Computed values

Formula, Symmetry, Case, Method, Result
KScIn2Br6, "R3, No. 146", at 6 gigapascals, r2SCAN, volume 27.8 Å³ per atom
MnPt6Al5, "C2/m, No. 12", -, r2SCAN, elastic constant (C44) 77.4 GPa; elastic constant (C55) 70.7 GPa; elastic constant (C66) 86.9 GPa; elastic constant (C15) -27.4 GPa; elastic constant (C25) 34.9 GPa; elastic constant (C35) -27.4 GPa